Computed values

a Sr3BiN(110) [Pm-3m]/ZrO2(110) [Fm-3m] junction was studied in r²SCAN+rVV10, where its work of interfacial separation equals 0.94 J m-2, its minimum distance across the interface d_min equals 2.45 Å and its interfacial dipole energy equals -0.48 eV. monoclinic Cu16Zn8Sn8OTe7Se24 [Cm] was studied in HSEsol, where its mass density equals 5.85 g/cc and its energy above the convex hull of competing phases equals 45 meV/atom.